| Compound | Space group | Case | Functional | Remark | Result |
|---|---|---|---|---|---|
| SrSi7N10 | Pc | Li on Sr's site, in the growth that favours it most | r2SCAN with HSE06 band edges | further charges may be stable | formation energy with Fermi level at valence band top (charge 0) 3.31 eV; formation energy with Fermi level at valence band top (charge -1) 4.38 eV |
| AlSr<sub>3</sub>Sb<sub>3</sub> | Cmce | - | r²SCAN | - | energy of formation -1.08 eV per atom |
| AlNiNb<sub>6</sub> | Pm-3 | (221) surface | r²SCAN | - | work function 3.85 eV |
| Nb<sub>2</sub>Te<sub>3</sub> | C2/m | - | r2SCAN+rVV10 | - | calculated band gap with spin-orbit coupling 0.00 eV |
| In<sub>8</sub>CuCa<sub>2</sub> | P4/mmm | - | r²SCAN | - | absorption of a small sphere in water (400 to 700 nm) 11 μm²/μm³; absorption of a small sphere in water (700 to 1350 nm) 2.3 μm²/μm³ |
| Sr2LuNbO6 | P21/c | (010) surface, 5.8 Å film | r²SCAN | - | surface electron affinity 1.45 eV |
| AuSr<sub>2</sub>Ge<sub>3</sub> | Fmmm | - | r²SCAN | - | energy of formation -0.72 eV per atom |
| cubic RuTe<sub>2</sub> (100) grown on cubic CaTe (100) | - | - | r2SCAN+rVV10 with HSE06 band edges | - | valence offset (film less substrate) -0.172 eV; conduction offset (film less substrate) -1.50 eV |
| Mg2Cd4SeSTe4 | Cm | - | HSE06 | - | density 4.892 g/cm³; mean distance to the nearest neighbour 2.698 Å; lattice constant a 23.30 Å; lattice constant b 4.468 Å; lattice constant c 7.742 Å; β of the conventional cell 109.4 ° |
| WIn<sub>3</sub>O<sub>7</sub> | P1 | - | r2SCAN+U | has imaginary modes | most imaginary phonon frequency -42 cm-1; highest phonon frequency 907 cm-1; highest longitudinal phonon frequency at gamma 907 cm-1 |
| Zr3Rh2PdZnAl2 | Amm2 | - | r²SCAN | - | absorption of a small sphere in water (400 to 700 nm) 13 μm²/μm³; absorption of a small sphere in water (700 to 1350 nm) 4.6 μm²/μm³ |
| NbTi<sub>4</sub>N<sub>4</sub> | I4/m | - | MACE-MPA-0 (machine-learned potential) | - | elastic constant C44 122.8 GPa; Poisson's ratio (Hill average) 0.260; longitudinal speed of sound in a polycrystal 8.598 km/s; transverse speed of sound in a polycrystal 4.896 km/s; elastic Debye temperature 732.8 K |
| Na<sub>2</sub>HoWO<sub>8</sub>P | Ibca | - | r²SCAN | - | electrons per atom (filled shells, O 2p) 4.9; band centre from the valence band top (filled shells, O 2p) -1.88 eV |
| AgNb3S6 | P63/mcm | - | r²SCAN | - | elastic constant (C11) 179 GPa; elastic constant (C12) 63.3 GPa; elastic constant (C13) 25.1 GPa; elastic constant (C33) 63.7 GPa; elastic constant (C44) 10.3 GPa |
| Rh<sub>2</sub>NbTa | P4/mmm | - | r²SCAN | - | colour CIELAB (L*) 83; colour CIELAB (a*) -3; colour CIELAB (b*) 2; colour CIELAB (C*) 3 |
| CdSiPBi | I2<sub>1</sub>2<sub>1</sub>2<sub>1</sub> | uniaxial strain ∥ [010]: -1.2% | HSE06 | - | calculated smallest direct gap 0.406 eV; energy relative to the unstrained cell 0.655 meV/atom; uniaxial stress, positive in tension -0.657 GPa |